Compound & Symmetry & System & Method & Remark & Result \\
\hline
BaZn(SeO3)2 & P21/c & at 300 K & r2SCAN meta-GGA & - & median mean free path of heat carriers 6.0 nm; median group velocity of heat-carrying phonons 1.5 km/s; median lifetime of heat-carrying phonons 3.5 ps \\
GaSiAsSe & P3m1 & - & r2SCAN+rVV10 & - & bulk modulus (K) 24.6 GPa \\
amorphous Ta52Ba19Ti17W12 oxide & - & - & r2SCAN+rVV10 & a learned potential made the glass; this method failed its lab check; its conductivities tend to be low & κAF(100 K) 0.310 W/m-K; κAF(150 K) 0.408 W/m-K; κAF(200 K) 0.480 W/m-K; κAF(250 K) 0.534 W/m-K; κAF(400 K) 0.627 W/m-K; κAF(500 K) 0.658 W/m-K \\
ordered Hg₀.₅Cd₀.₅O & R3̄m & Er atom occupying a Hg lattice site (Er_{Hg}), assuming phase equilibrium with the bulk decomposition products & r2SCAN with HSE06 band edges & - & defect formation energy at the valence band maximum (q = +1) 3.12 eV; defect formation energy at the valence band maximum (q = 0) 4.21 eV; defect formation energy at the valence band maximum (q = -1) 6.68 eV \\
CuScTe₂ & R3m & T = 300 K & r2SCAN+rVV10 & - & wavenumber below which modes carry 50% of the heat in a polycrystal with 100 nm grains 52 cm⁻¹; wavenumber below which modes carry 90% of the heat in a polycrystal with 100 nm grains 98 cm⁻¹ \\
CsTmZnTe3 & Cmcm & (010) surface, ending in half a plane of Cs over half a plane of Cs and 2 Te & r2SCAN+rVV10 & 4f levels left out & mean in-plane tensile surface stress 0.0 N/m \\
ScCuSi & Pnma & - & r2SCAN meta-GGA & - & density of states at the Fermi energy 0.30 per eV per atom \\
BaCaSiS₄ & P2₁/m & - & r2SCAN+rVV10 & - & effective mass of electrons at an angle of 9° to the crystallographic c axis 0.49 m₀; effective mass of electrons at an angle of 9° to the normal of the (100) plane 1.1 m₀; electron effective mass along the b axis 1.1 m₀ \\
LaYBi₂ & R3̄m & (101̄0) in-plane biaxial strain of +0.5% & HSE06 hybrid DFT & - & density of states N(E) averaged over approximately EF ± 0.2 eV 0.097 states/eV per atom; strain energy Es 0.515 meV atom⁻¹; half-trace of the in-plane stress tensor (compression negative) 0.481 GPa \\
MgHf₃Fe₈ & R3m & - & r2SCAN meta-GGA & - & nearest-neighbour Fe–Fe distance 2.46 Å; Hf–Fe nearest-neighbor distance 2.87 Å; Mg–Fe nearest-neighbor distance 2.89 Å \\
NiAg2Au8 & C2/m & - & r2SCAN meta-GGA & - & net spin moment 0.00 μ_B/atom \\
Pm-3m ScF3(110) on P42/mnm ZnF2(100) & - & - & r2SCAN+rVV10 with HSE06 band edges & - & hole barrier from the film into the substrate -0.85 eV; electron barrier from the substrate into the film 1.79 eV \\
TaNbSi & Fmmm & - & HSE06 hybrid DFT & - & density of states N(E) averaged over approximately EF ± 0.2 eV 0.427 states/eV per atom \\
orthorhombic NbO(PO4) & Pnma & - & r2SCAN meta-GGA & - & energy above the hull (EAH) 0.0 meV atom⁻¹; crystal binding energy relative to isolated atoms 6.12 eV per atom; density 3.31 g/cm^3 \\
SrSc₂F₈ & C2/m & Sc vacancy (V_{Sc}) & r2SCAN with HSE06 band edges & further charges may be stable & zero-phonon line (ZPL) for electron capture at q = -2 4.72 eV; lattice relaxation energy for electron capture by the -2 charge state 2.39 eV; ⟨ħω⟩ (e⁻ capture, initial q = -2) 42 meV; lower limit of the Huang-Rhys parameter for electron capture at q = -2 56.9; classical nonradiative multiphonon (NMP) barrier for electron capture in charge state -2 0.57 eV; PL peak position for radiative electron capture by the -2 charge state 2.33 eV \\
BaSrSc₄O₈ & P3̄1m & - & SG4 & without LO-TO splitting & highest phonon wavenumber at q = 0 (without LO–TO splitting) 801 cm⁻¹ \\
Zn₂SnSiAs₄ & I4̄ & Sb atom occupying a Sn lattice site (Sb_{Sn}) & r2SCAN with HSE06 band edges & - & number of unpaired electrons in the +1 charge state 0.00; number of unpaired electrons in the 0 charge state 1 \\
InGaSeS₂ & Cmc2₁ & - & r2SCAN+rVV10 & - & largest eigenvalue of κ_lat (r2SCAN, phonon BTE, T = 300 K) 6.65 W/m-K \\
hexagonal Li₃P & - & - & HSE06 with spin–orbit coupling & - & S (undoped, τ ∝ 1/DOS, 900 K) -706 uV/K \\
LaAuGe₃ & I4mm & - & r2SCAN meta-GGA & - & density of states at the Fermi energy 0.41 per eV per atom \\
SnIr₂S₅ & P2/m & - & r2SCAN+rVV10 & without LO-TO splitting & highest phonon wavenumber at q = 0 (without LO–TO splitting) 464 cm⁻¹ \\
TiNiIrZn & F-43m & - & r2SCAN meta-GGA & - & spectral reflectance R(λ) at 450 nm 48 %; spectral reflectance R(λ) at 550 nm 48 %; spectral reflectance R(λ) at 633 nm 48 %; spectral reflectance R(λ) at 650 nm 48 % \\
CoNiGa₂ & P4/mmm & - & r2SCAN meta-GGA & - & net spin moment 0.22 μ_B/atom \\
Lu₂FeAl₃ & R3̄m & (112̄3) slab & r2SCAN meta-GGA & - & work function 3.76 eV \\
RuWO₅ & C2/c & - & DFT-LDA & - & net spin moment 0.00 μ_B/atom \\
PrZn₅ & P6/mmm & - & r2SCAN meta-GGA & - & N_5d(EF) of Pr in states/(eV·Pr atom) 0.87; N_3d(EF) of Zn in states/(eV·Zn atom) 0.007 \\
Sr₃Ga₂SbO₉ & P3̄m1 & - & r2SCAN meta-GGA & - & electric field gradient Vzz at Ga -0.04 ×10²¹ V/m²; electric field gradient Vzz at Sb -0.30 ×10²¹ V/m²; Sb quadrupolar asymmetry parameter ηQ 0.00; abs(CQ) for Sb 3.95 MHz; highest nuclear quadrupole resonance frequency of antimony 1.18 MHz \\
CuAu₂O₄ & Cmmm & - & r2SCAN meta-GGA & - & maximum local magnetic moment 0.57 Bohr magnetons; μ0M 0.00 T; energy change from FM to the most stable non-FM ordering -11.1 meV per magnetic atom \\
Rb₅YO₄ & Pbca & - & r2SCAN meta-GGA & - & calculated bandgap 2.29 eV \\
Ba2Ag5BiSe2S4 & C2/m & - & optB86b-vdW & doubtful: it includes the strain energy of another functional's geometry & ΔHf -0.80 eV per atom \\
AgZnAl2 & R3m & - & r2SCAN meta-GGA & - & bare intraband plasma frequency ħω_p 7.07 eV; smallest principal value of unscreened ħω_p 6.83 eV; lowest plasmon energy ħω_pl 12.79 eV; plasmonic figure of merit −ε′/ε″ at 633 nm 1.2; solar absorptance αs (opaque) 18 %; T_vis of a 10 nm film 11 % \\
RbFeBr₃ & P1̄ & - & r2SCAN+U+rVV10 & - & ΔHf -1.29 eV per atom \\